Calculated properties

- cubic perovskite KTaO3 (100) with a tetragonal BaSrTi2O6 (110) [perovskite (100)] overlayer: r²SCAN+rVV10 work of separation 1.18 J/m², d_min (film–substrate) 2.01 angstrom, interfacial dipole shift 2.55 eV
- VTiO3 in R-3: HSE06, on the structure from r²SCAN+U high-frequency dielectric constant (HSE06) 7.73